Simulation summary

r2SCAN+rVV10 predicts that monoclinic KTlIn2TeSe3 (P2_1) has a modulus of elasticity in shear of 16 GPa and an E of 41 GPa.

r2SCAN+U predicts that monoclinic BaCo3(P2O7)2 (P2_1/c) has a modulus of elasticity in shear of 46 GPa and an E of 119 GPa.

r2SCAN predicts that tetragonal Mn2MoGa (P4/mmm) has a formation energy from the elements of -0.06 eV per atom.

r2SCAN+rVV10 and r2SCAN gives monoclinic AgZnGaTe3 (Cm) (remark: signs depend on the cell's orientation) a piezoelectric strain constant d11 of 0.1 pC/N, a piezoelectric strain constant d12 of -0.6 pC/N, a piezoelectric strain constant d13 of 0.3 pC/N, a piezoelectric strain constant d15 of 0.5 pC/N, a piezoelectric strain constant d24 of 2.0 pC/N and a piezoelectric strain constant d26 of -4.6 pC/N.

r2SCAN+rVV10 gives the monoclinic NaMn3O6(010) surface (C2/m) (8.4 Å thick) an E_vac − E_CBM of 4.17 eV.

r2SCAN predicts that orthorhombic Ba6PdAg5 (Cmmm) has a ħω_p of 4.03 eV, a Fermi velocity v_F (rms) of 4.94 ×10⁵ m/s, a ρ_0λ product of 16.2 ×10⁻¹⁶ Ω m², a minimum plasma frequency of 3.91 eV, a largest principal plasma frequency of 4.17 eV and a ρλ product along the best axis of 15.1 ×10⁻¹⁶ Ω m².

r2SCAN predicts that Ca4Pd4Ga3 (C2/c) has a density of states at the Fermi energy of 0.47 per eV per atom.

r2SCAN+SOC predicts that rhombohedral SnS2 (R-3m) has an intrinsic electrical conductivity in the a direction divided by the relaxation time at 900 K of 0.0017 ×10¹⁸ per Ω m s and a σ_c/τ (undoped, 900 K) of 0.00073 ×10¹⁸ per Ω m s.

r2SCAN+rVV10 shifted to the HSE06 gap gives monoclinic SO3 (P2_1/c) a direct absorption onset at α = 1 μm⁻¹ of 8.09 eV, a theoretical absorption onset energy minus bandgap of 0.60 eV, a direct absorption onset at α = 10 μm⁻¹ of 8.50 eV, a direct absorption coefficient at 589 nm of 0.00 per μm and a theoretical maximum power conversion efficiency of a 0.5 μm thick solar cell from direct absorption of 0.0 %.

r2SCAN predicts that monoclinic Sr3Ga2Si4 (C2/m) has a mean Bader atomic volume of strontium of 19.7 Å³, a mean Bader atomic volume of gallium of 19.5 Å³ and a mean Bader atomic volume of silicon of 28.4 Å³.

HSE06 predicts that monoclinic Cu2In2Te3S (C2) (under uniaxial strain of +2.4% in the [001] direction, other dimensions fixed) has a theoretical bandgap of 0.97 eV.

r2SCAN with HSE06 band edges predicts that Dy on La's site in orthorhombic LaYO3 (Pnma) (in the growth that favours it most) (remark: further charges may be stable) has an E_form at the VBM (q = 0) of 0.59 eV.

EAM (force field) gives tetragonal TiCoAgAl (I-4m2) (remark: without LO-TO splitting) an ω_max(Γ) of 305 cm⁻¹.

HSEsol gives orthorhombic Sn2P2S6 (Cmc2_1) a net magnetic moment μ of 0.00 Bohr magnetons per atom.

r2SCAN+SOC predicts that rhombohedral CaCo2Si (R-3m) has a Ca orbital magnetic moment (spin quantization axis along c) of 0.000 μB, a Co orbital magnetic moment (spin quantization axis along c) of 0.048 μB, a m_L(Ca) with spins along the a direction of -0.003 μB and a m_L(Co) with spins along the a direction of 0.057 μB.

r2SCAN gives the 119Sn Mössbauer spectrum of tetragonal Dy2Au2Sn (P4_2/mnm) a Sn IS vs. CaSnO3 or SnO2 of 1.96 mm/s, a quadrupole splitting ΔE_Q of Sn of -0.28 mm/s, a main component V_zz of the EFG tensor at Sn of 3.41 ×10²¹ V/m² and a Sn-site field-gradient asymmetry parameter of 0.00.